1. hexagonal CdGa (#187): WC unit cell volume 40.10 Å³, number of formula units Z 1
2. CaIrO3-type NaMgF₃: r2SCAN unit cell volume 219.6 Å³, number of formula units Z 4
3. tetragonal BaAgSi₃ (#107): AM05 unit cell volume 203.8 Å³, number of atoms in the cell 10, volume per atom 20.38 Å³
4. Hf4SbAs (Cmcm): PBEsol unit cell volume 482.2 Å³, number of atoms in the cell 24
5. orthorhombic CaCdF₄ (#59): PBEsol+D3 unit cell volume 157.9 Å³, number of atoms in the cell 12, volume per atom 13.16 Å³
6. trigonal HfMnP₂ (#164): r2SCAN unit cell volume 67.44 Å³, number of formula units Z 1, volume per atom 16.86 Å³
7. Sn3S2SeTe3 (R3): rev-vdW-DF2 (remark: doubtful: it relaxed to a cell whose proportions differ from the given one's by over 8%) unit cell volume (hexagonal axes, 27 atoms) 759.2 Å³, volume per atom 28.12 Å³
8. trigonal Ce₂TiO₆ (#164): CHGNet 0.3.0+D3(BJ) (machine-learned potential) unit cell volume 108.2 Å³, number of formula units Z 1, volume per atom 12.03 Å³